DFT results

We ran PBEsol on BaPd4O8 (R-3m) and found that its volume of the unit cell (hexagonal axes) is 612.0 Å³ and its number of formula units Z is 3. When MgSnTe2 (P4/mmm) is calculated with vdW-DF-cx, the cell volume is 116.2 Å³ and the number of formula units Z is 1. When Sn7Si3 (R3m) is calculated with PBEsol, the unit cell volume (hexagonal axes) is 898.9 Å³, the number of formula units Z is 3 and the volume per atom is 29.96 Å³. When CaCdPb2 (P4/mmm) is calculated with r2SCAN, the cell volume V (4 atoms) is 110.4 Å³.